{"compound": "cubic Laves phase LuCo2", "space_group": "Fd-3m", "method": "r²SCAN", "E_AFM − EFM at the same geometry [meV per magnetic atom]": 86.5, "change in ferromagnetic stabilization energy per 1% increase in volume [meV per magnetic atom]": -0.83, "volume change on going from antiparallel to parallel spin order [%]": -0.48, "moment magnitude with parallel spin alignment relative to that with antiparallel alignment": 1.06}